First-principles data

[r2SCAN+rVV10] Se65Ge25As10 glass (remark: a learned potential made the glass; its conductivities tend to be high): κ_min (Cahill-Pohl, 300 K) = 0.24 W/(m·K), glass-limit thermal conductivity from Cahill's formula for T ≫ ΘD = 0.25 W/(m·K), longitudinal acoustic (LA) sound velocity vLA = 2.08 km/s, vT = 1.14 km/s
[r2SCAN+rVV10] amorphous Hf80Ti20 oxide (remark: a learned potential made the glass): κ_min (Cahill-Pohl, 300 K) = 0.93 W/(m·K), glass-limit thermal conductivity from Cahill's formula for T ≫ ΘD = 1.0 W/(m·K), longitudinal acoustic (LA) sound velocity vLA = 4.86 km/s, vT = 2.49 km/s
[r2SCAN+rVV10] Si0.29C0.34N0.18H0.19 glass (mass density 2.584 g cm⁻³) (remark: a learned potential made the glass): κ_min (Cahill-Pohl, 300 K) = 1.7 W/(m·K), glass-limit thermal conductivity from Cahill's formula for T ≫ ΘD = 2.7 W/(m·K), longitudinal acoustic (LA) sound velocity vLA = 10.1 km/s, vT = 5.90 km/s
[r2SCAN+rVV10] amorphous Hf31Y29Zr26Al14 oxide (remark: a learned potential made the glass): κ_min (Cahill-Pohl, 300 K) = 0.97 W/(m·K), glass-limit thermal conductivity from Cahill's formula for T ≫ ΘD = 1.1 W/(m·K), longitudinal acoustic (LA) sound velocity vLA = 5.24 km/s, vT = 2.73 km/s